First-principles data

formula & symmetry & case & method & average frequency-normalised phonon broadening at 300 K at the r2SCAN+U level [%] \\
\hline
Lu$_{2}$Mo$_{2}$O$_{7}$ & I4$_{1}$/a, no. 88 & temperature: 300 & Boltzmann equation in r2SCAN+U & 22.6 \\